- intermetallic ZnLi3 in Pm-3m, cubic, lattice parameters set to ZnAg3 values: HSEsol (remark: without LO-TO splitting) highest phonon wavenumber at q = 0 (without LO–TO splitting) 413 1/cm